* HCl (I4mm), at 3 GPa: r2SCAN+D3(BJ) lattice constant c 4.869 Å, density 1.974 g/cm³, mean distance to the nearest neighbour 1.284 Å, shortest distance from Cl to its first shell of neighbours 1.284 Å, longest distance from Cl to its first shell of neighbours 1.284 Å; vs experimental value: HCl (cubic, Fm-3m) at ambient pressure: density 1.469 g/cm³ (107 K)
* TiCu (P3m1): PBEsol (remark: doubtful) lattice constant c 8.546 Å
* B3N2As (I-4m2), -2% axial strain in the [100] direction: PBEsol lattice constant c 12.20 Å, density 4.682 g/cm³, mean distance to the nearest neighbour 1.683 Å, shortest distance from As to its first shell of neighbours 1.946 Å, longest distance from As to its first shell of neighbours 1.958 Å, mean transverse strain 0.295 %
* Mo2SeTe3 (P3m1): rev-vdW-DF2 (remark: doubtful) lattice constant c 13.79 Å